DFT results

thortveitite-type Cu₂As₂O₇ | r2SCAN meta-GGA | formation energy -1.1 eV atom⁻¹
tetragonal Ta₂MoGa (space group #123) | DFT (PBEsol) | B0 210 GPa
rhombohedral CeGdS₂ (space group #166) | r2SCAN meta-GGA | magnetic moment 0.0 Bohr magnetons per atom
Cu2Be2O5 (space group Pm) | r2SCAN meta-GGA | ρ 3.95 g/cm3 | E_compound − E_competing phases 174 meV atom⁻¹ | cohesive energy per atom 4.79 eV atom⁻¹ | electronic density of states at the Fermi level N(EF) 0.26 per eV per atom
monoclinic Ni₂CrSe₄ (space group #8) | r2SCAN meta-GGA | shear elastic modulus 34 GPa | E-modulus 89 GPa
cubic Ti₇GaN₂ (space group #225) | r2SCAN meta-GGA | bare conduction-electron plasma energy Ep 2.74 eV | first (lowest) plasmon energy 14.57 eV | solar-weighted absorptance of an optically thick sample 46 % | visible light transmission (VLT) through a 10 nm film 21 % | ⟨ε2^inter⟩ (800–2500 nm) 31
hexagonal Zr₃Ti₃Ga₂Si (space group #189) | r2SCAN meta-GGA | V/N 18 Å³/atom
trigonal Fr₂UCl₆ (space group #164) | r²SCAN+U | valence-band hole effective mass within the ab plane 18 m0 | hole effective mass along the c axis 24 m0
tetragonal Ga₃B₂As₅ (space group #119) | optB88-vdW (remark: doubtful: it includes the strain energy of another functional's geometry) | formation energy 0.0 eV atom⁻¹
tetragonal Cs₂Rb₂OI₂ (space group #139) | r²SCAN + SOC | magnitude of the valence-band spin splitting 0.00 meV | linear spin-splitting coefficient for holes 0.00 eV Å | conduction-band spin splitting Δc 0.00 meV | CB spin-splitting coefficient α 0.00 eV Å
trigonal Sc₃TiSn₂N₂ (space group #156) | r2SCAN meta-GGA | nearest-neighbour Ti–N distance 2.16 Å | nearest-neighbour Sc–N distance 2.21 Å | nearest-neighbour Ti–Sn distance 2.94 Å | nearest-neighbour Sc–Sn distance 3.07 Å
hexagonal ZrTe₂ (space group #186) | r²SCAN+D4 | energy barrier for interlayer sliding 1.07 meV/Å² | interlayer sliding barrier (at the harder gap if there are two) 1.07 meV/Å²